Calculated properties

Within GGA-PBEsol, NbW3Si4 (Pmm2) is found to have a unit cell volume (Z = 1) of 119.6 Å³.

Within rMS-RPBEl, Ba2SrCu6Al3 (C2/m) is found to have a unit cell volume of 547.1 Å³ and a number of formula units Z of 2.

Within MACE-MPA-0 (machine-learned potential), Fe8B3C (P422) is found to have a unit cell volume of 106.9 Å³ and a number of atoms in the cell of 12.

Within GFN1-xTB (tight binding), B4SbAs2P (P-42m) is found to have a unit cell volume of 108.8 Å³, a number of formula units Z of 1 and a volume per atom of 13.60 Å³.